Simulation summary

Boltzmann equation in r2SCAN, with Sn's mass set to 72.6 run on OsSn (P2_13), temperature: 300, mass of: Sn, mass: 72.6 finished: off-diagonal share of the phonon thermal conductivity at 300 K from r2SCAN Boltzmann transport with one atomic species assigned a different mass = 2.84 %, relative weight of four-phonon processes in the scattering of heat-conducting phonons at 300 K after changing the mass of one atomic species (r2SCAN Boltzmann transport) = 4.6 %, κ-weighted median phonon MFP at 300 K with mass substitution on one element (Boltzmann transport, r2SCAN meta-GGA) = 29.3 nm, r2SCAN phonon thermal conductivity in the a direction at 300 K from Boltzmann transport theory with one element's mass artificially altered = 3.86 W/m·K, phonon thermal conductivity along the b axis at T = 300 K from r²SCAN Boltzmann transport calculations with the mass of one atomic species modified = 3.86 W/m·K, lattice thermal conductivity along the c axis at 300 K (BTE, r2SCAN, one element's mass modified) = 3.86 W/m·K
Boltzmann equation in r2SCAN+rVV10, with Tl's mass set to 114.8 run on KTlCdSe3 (Cc), temperature: 300, mass of: Tl, mass: 114.8 finished: off-diagonal share of the phonon thermal conductivity at 300 K from r2SCAN Boltzmann transport with one atomic species assigned a different mass = 33.90 %, relative weight of four-phonon processes in the scattering of heat-conducting phonons at 300 K after changing the mass of one atomic species (r2SCAN Boltzmann transport) = 16.2 %, κ-weighted median phonon MFP at 300 K with mass substitution on one element (Boltzmann transport, r2SCAN meta-GGA) = 21.5 nm, r2SCAN phonon thermal conductivity in the a direction at 300 K from Boltzmann transport theory with one element's mass artificially altered = 0.64 W/m·K, phonon thermal conductivity along the b axis at T = 300 K from r²SCAN Boltzmann transport calculations with the mass of one atomic species modified = 0.65 W/m·K, lattice thermal conductivity along the c axis at 300 K (BTE, r2SCAN, one element's mass modified) = 0.32 W/m·K
Boltzmann equation in r2SCAN, with Te's mass set to 79 run on IrPTe (Pca2_1), temperature: 300, mass of: Te, mass: 79.0 finished: off-diagonal share of the phonon thermal conductivity at 300 K from r2SCAN Boltzmann transport with one atomic species assigned a different mass = 0.23 %, relative weight of four-phonon processes in the scattering of heat-conducting phonons at 300 K after changing the mass of one atomic species (r2SCAN Boltzmann transport) = 2.4 %, κ-weighted median phonon MFP at 300 K with mass substitution on one element (Boltzmann transport, r2SCAN meta-GGA) = 187.3 nm, r2SCAN phonon thermal conductivity in the a direction at 300 K from Boltzmann transport theory with one element's mass artificially altered = 28.02 W/m·K, phonon thermal conductivity along the b axis at T = 300 K from r²SCAN Boltzmann transport calculations with the mass of one atomic species modified = 22.29 W/m·K, lattice thermal conductivity along the c axis at 300 K (BTE, r2SCAN, one element's mass modified) = 29.44 W/m·K